DFT results

DyCu4In (F-43m) / r²SCAN / energy above the convex hull 0.0 meV atom⁻¹ / density of states at the Fermi energy 0.04 per eV per atom / bare Sommerfeld coefficient 0.60 mJ/(mol K²) / crystal density 9.61 g/cm^3
BaCo₂O₆ (P-31m, no. 162) / PBEsol+DMFT / electronic specific heat coefficient 54.954 mJ/(mol K²)